Computed values

rhombohedral Al3Cs2F12Li [R-3m], F-site vacancy, lattice site 18h, frac. coords 0.14 0.86 0.93, in the growth limit where the defect forms most readily; r²SCAN with HSE06 band edges; defect formation energy of the +1 charge state for E_F at the valence band edge -5.69 eV; defect formation energy of the 0 charge state for E_F at the valence band edge 1.72 eV; defect formation energy of the -1 charge state for E_F at the valence band edge 10.10 eV
monoclinic Cu2HfTe3 [C2/m], Hf-site vacancy, defect formation energy minimized over growth conditions; r²SCAN with HSE06 band edges (remark: further charges may be stable); defect formation energy of the 0 charge state for E_F at the valence band edge 1.31 eV; defect formation energy of the -1 charge state for E_F at the valence band edge 1.50 eV; defect formation energy of the -3 charge state for E_F at the valence band edge 2.27 eV; defect formation energy of the -4 charge state for E_F at the valence band edge 3.46 eV
SnPO3F [P21/c], interstitial F, in the growth that favours it most; r²SCAN+rVV10 with HSE06 band edges; defect formation energy of the +1 charge state for E_F at the valence band edge -0.19 eV; defect formation energy of the 0 charge state for E_F at the valence band edge 1.89 eV; defect formation energy of the -1 charge state for E_F at the valence band edge 3.04 eV
TmAcWO6 [P312], Ac vacancy, in the growth that favours it most; r²SCAN with HSE06 band edges; defect formation energy of the +1 charge state for E_F at the valence band edge 4.16 eV; defect formation energy of the -3 charge state for E_F at the valence band edge 10.08 eV
K3P6N11 [P4132], S on N's site, site 12d at 0.12 0.2 0.45, in equilibrium with the phases into which the crystal would decompose; r²SCAN with HSE06 band edges; defect formation energy of the +1 charge state for E_F at the valence band edge -0.16 eV; defect formation energy of the 0 charge state for E_F at the valence band edge 3.51 eV; defect formation energy of the -1 charge state for E_F at the valence band edge 6.83 eV; defect formation energy of the -2 charge state for E_F at the valence band edge 11.40 eV; defect formation energy of the -3 charge state for E_F at the valence band edge 15.62 eV
La4Al2O9 [P21/c], Co on Al's site, site 4e at 0.15 0.19 0.62, in the growth that favours it most; r²SCAN with HSE06 band edges; defect formation energy of the -4 charge state for E_F at the valence band edge 19.91 eV